{"compound": "Hf2Nb2CN3", "space_group": "P4mm", "method": "PET-OMAD-S (machine-learned potential)", "volume of the unit cell [Å³]": 89.13, "number of atoms in the cell": 8}
{"compound": "ZrNiGe2", "space_group": "Pmn2_1", "method": "DFT (PBEsol)", "volume of the unit cell (Z = 2) [Å³]": 126.3}
{"compound": "In3IBr2", "space_group": "I4/mmm", "method": "r2SCAN+rVV10", "volume of the unit cell [Å³]": 444.6, "number of formula units Z": 2}
{"compound": "KNbSe3", "space_group": "Amm2", "method": "DFT (PBEsol)", "volume of the unit cell [Å³]": 263.5, "number of formula units Z": 2}
{"compound": "FeRu3Al4", "space_group": "P4/mmm", "method": "SevenNet-0 (machine-learned potential)", "volume of the unit cell (Z = 1) [Å³]": 106.6}
{"compound": "SrNi2", "space_group": "C2/m", "method": "r2SCAN meta-GGA", "volume of the unit cell (Z = 4) [Å³]": 231.5, "volume per atom [Å³]": 19.29}
{"compound": "In2Ga2AsSb3", "space_group": "P3m1", "method": "r2SCAN+D3(BJ)", "volume of the unit cell [Å³]": 239.9, "number of atoms in the cell": 8, "volume per atom [Å³]": 29.99}
{"compound": "CaY2AlO", "space_group": "P4/mmm", "method": "DFT (PBEsol)", "volume of the unit cell [Å³]": 103.5, "number of formula units Z": 1, "volume per atom [Å³]": 20.69}
{"compound": "WGe2", "space_group": "I4/mmm", "method": "DFT (PBE)", "volume of the unit cell [Å³]": 92.54, "number of atoms in the cell": 6}
{"compound": "Ti4NbGa3", "space_group": "I4/mcm", "method": "DFT (PBEsol)", "volume of the unit cell [Å³]": 510.5, "number of formula units Z": 4, "volume per atom [Å³]": 15.95}
{"compound": "La3Cu2In3", "space_group": "C2/m", "method": "r2SCAN meta-GGA", "volume of the unit cell [Å³]": 414.9, "number of atoms in the cell": 16}
{"compound": "Na2MnF6", "space_group": "Fm-3m", "method": "PET-OMat-S (machine-learned potential)", "volume of the unit cell (Z = 4) [Å³]": 476.7}